DFT results

Q: What does r²SCAN give for AlAuCu2 (space group Pmmn)?
A: The mean Bader basin volume (Cu) is 12.7 Å³, the mean Bader basin volume (Au) is 22.0 Å³ and the mean Bader basin volume (Al) is 7.0 Å³.

Q: What does MACE-MPA-0 (machine-learned potential) give for In2GaSb3 (space group P3m1)?
A: The formation energy is -0.12 eV per atom.

Q: What does r2SCAN+rVV10 give for In4Se3S (space group P63mc)?
A: The formation energy is -0.66 eV per atom.

Q: What does r2SCAN+rVV10 give for Rb2AgBaCl5 (space group Cmc21)?
A: The distance to the next valence band is 0.00 eV.